Hf3Pt2Se10 (C2/m) by rVV10 -> unit cell volume 746.5 Å³, number of formula units Z 2